With r2SCAN, we obtain for Ni3Sc2Ge [P6_3/mmc] a mean Bader basin volume (Sc) of 10.8 Å³, a mean Bader basin volume (Ni) of 15.1 Å³ and a mean Bader basin volume (Ge) of 17.4 Å³. With r2SCAN, we obtain for ZnY4S3 [I4/mmm] a resistivity at 300 K of 36.0 μΩ cm.